Ba2RhO4 [I41/acd] / r2SCAN / unscreened plasma frequency 2.09 eV / v<sub>F</sub>,rms 2.68 ×10⁵ m/s / bulk resistivity × electron mean free path 32.5 ×10⁻¹⁶ Ω m² / lowest Drude plasma frequency 0.27 eV / highest plasma frequency ω<sub>p</sub> in any direction 2.55 eV / ρλ product along the best axis 21.8 ×10⁻¹⁶ Ω m²
Mg-Rh-Cu compound Mg<sub>12</sub>RhCu<sub>6</sub> [Im-3] / r2SCAN / unscreened plasma frequency 5.23 eV / v<sub>F</sub>,rms 8.44 ×10⁵ m/s / bulk resistivity × electron mean free path 15.8 ×10⁻¹⁶ Ω m²
Sr2Ag3GaSn4 [P-4m2] / r2SCAN / unscreened plasma frequency 4.54 eV / v<sub>F</sub>,rms 8.53 ×10⁵ m/s / bulk resistivity × electron mean free path 21.7 ×10⁻¹⁶ Ω m² / lowest Drude plasma frequency 1.72 eV / highest plasma frequency ω<sub>p</sub> in any direction 5.42 eV / ρλ product along the best axis 15.5 ×10⁻¹⁶ Ω m²
La-Ni-Sn compound La<sub>3</sub>Ni<sub>4</sub>Sn<sub>2</sub> [C2/m] / r2SCAN / unscreened plasma frequency 2.48 eV / v<sub>F</sub>,rms 3.05 ×10⁵ m/s / bulk resistivity × electron mean free path 26.8 ×10⁻¹⁶ Ω m² / lowest Drude plasma frequency 1.85 eV / highest plasma frequency ω<sub>p</sub> in any direction 3.21 eV / ρλ product along the best axis 17.3 ×10⁻¹⁶ Ω m²
calcium platinum gold oxide (CaPt<sub>2</sub>AuO<sub>6</sub>) [Cmmm] / r2SCAN / unscreened plasma frequency 2.40 eV / v<sub>F</sub>,rms 3.50 ×10⁵ m/s / bulk resistivity × electron mean free path 32.0 ×10⁻¹⁶ Ω m² / lowest Drude plasma frequency 1.23 eV / highest plasma frequency ω<sub>p</sub> in any direction 3.13 eV / ρλ product along the best axis 20.6 ×10⁻¹⁶ Ω m²
Ca-Zn-Al compound Ca<sub>4</sub>Zn<sub>3</sub>Al [R-3m] / r2SCAN / unscreened plasma frequency 5.63 eV / v<sub>F</sub>,rms 7.01 ×10⁵ m/s / bulk resistivity × electron mean free path 11.4 ×10⁻¹⁶ Ω m² / lowest Drude plasma frequency 5.59 eV / highest plasma frequency ω<sub>p</sub> in any direction 5.64 eV / ρλ product along the best axis 11.4 ×10⁻¹⁶ Ω m²
Y-Hf-Pd compound YHfPd<sub>2</sub> [P4/mmm] / r2SCAN / unscreened plasma frequency 4.98 eV / v<sub>F</sub>,rms 4.70 ×10⁵ m/s / bulk resistivity × electron mean free path 10.2 ×10⁻¹⁶ Ω m² / lowest Drude plasma frequency 3.87 eV / highest plasma frequency ω<sub>p</sub> in any direction 5.46 eV / ρλ product along the best axis 8.93 ×10⁻¹⁶ Ω m²
InHf4SiC2 [P-6m2] / r2SCAN / unscreened plasma frequency 3.96 eV / v<sub>F</sub>,rms 5.49 ×10⁵ m/s / bulk resistivity × electron mean free path 17.9 ×10⁻¹⁶ Ω m² / lowest Drude plasma frequency 3.09 eV / highest plasma frequency ω<sub>p</sub> in any direction 4.34 eV / ρλ product along the best axis 15.6 ×10⁻¹⁶ Ω m²
LiCePu2S4 [P2/m] / r2SCAN / unscreened plasma frequency 0.76 eV / v<sub>F</sub>,rms 1.05 ×10⁵ m/s / bulk resistivity × electron mean free path 107 ×10⁻¹⁶ Ω m² / lowest Drude plasma frequency 0.44 eV / highest plasma frequency ω<sub>p</sub> in any direction 1.00 eV / ρλ product along the best axis 64.9 ×10⁻¹⁶ Ω m²
Ni12Ga3Sn [P4/mmm] / r2SCAN / unscreened plasma frequency 3.25 eV / v<sub>F</sub>,rms 2.94 ×10⁵ m/s / bulk resistivity × electron mean free path 16.8 ×10⁻¹⁶ Ω m² / lowest Drude plasma frequency 2.92 eV / highest plasma frequency ω<sub>p</sub> in any direction 3.40 eV / ρλ product along the best axis 15.1 ×10⁻¹⁶ Ω m²
yttrium bismuth arsenide (Y<sub>3</sub>BiAs) [Pnma] / r2SCAN+rVV10 / unscreened plasma frequency 1.71 eV / v<sub>F</sub>,rms 2.10 ×10⁵ m/s / bulk resistivity × electron mean free path 38.6 ×10⁻¹⁶ Ω m² / lowest Drude plasma frequency 1.05 eV / highest plasma frequency ω<sub>p</sub> in any direction 2.24 eV / ρλ product along the best axis 24.9 ×10⁻¹⁶ Ω m²
Mo-Fe-Cu compound MoFe<sub>4</sub>Cu [F-43m] / r2SCAN / unscreened plasma frequency 2.69 eV / v<sub>F</sub>,rms 3.19 ×10⁵ m/s / bulk resistivity × electron mean free path 24.4 ×10⁻¹⁶ Ω m² / degree of transport spin polarisation 27 %
Sc-Mg-Sn compound ScMgSn<sub>2</sub> [P4/mmm] / r2SCAN / unscreened plasma frequency 6.28 eV / v<sub>F</sub>,rms 7.89 ×10⁵ m/s / bulk resistivity × electron mean free path 10.7 ×10⁻¹⁶ Ω m² / lowest Drude plasma frequency 5.46 eV / highest plasma frequency ω<sub>p</sub> in any direction 6.65 eV / ρλ product along the best axis 9.86 ×10⁻¹⁶ Ω m²
sodium iron vanadium selenide (NaFeVSe<sub>3</sub>) [P2<sub>1</sub>/m] / r2SCAN / unscreened plasma frequency 1.19 eV / v<sub>F</sub>,rms 2.76 ×10⁵ m/s / bulk resistivity × electron mean free path 107 ×10⁻¹⁶ Ω m² / lowest Drude plasma frequency 0.26 eV / highest plasma frequency ω<sub>p</sub> in any direction 1.99 eV / ρλ product along the best axis 40.7 ×10⁻¹⁶ Ω m²
G-phase Hf<sub>6</sub>Co<sub>7</sub>Al<sub>16</sub> / r2SCAN / unscreened plasma frequency 2.22 eV / v<sub>F</sub>,rms 2.17 ×10⁵ m/s / bulk resistivity × electron mean free path 25.9 ×10⁻¹⁶ Ω m² / degree of transport spin polarisation 13 %
La6C2O3N [C2/m] / r2SCAN / unscreened plasma frequency 3.05 eV / v<sub>F</sub>,rms 6.10 ×10⁵ m/s / bulk resistivity × electron mean free path 32.7 ×10⁻¹⁶ Ω m² / lowest Drude plasma frequency 2.91 eV / highest plasma frequency ω<sub>p</sub> in any direction 3.30 eV / ρλ product along the best axis 28.8 ×10⁻¹⁶ Ω m²